Calculations on SrLu2H4O2 in P-3m1 with G0W0 from r2SCAN yield an electron energy at the onset of rapid impact ionization from G0W0 of 7.8 eV, a calculated G0W0 quasiparticle gap used in the ionisation rate calculation of 3.58 eV, a hole energy at the onset of rapid impact ionization from G₀W₀ of 16.4 eV and a G_0W_0 lifetime τ_e at E − E_CBM = 15 eV of 0.79 fs.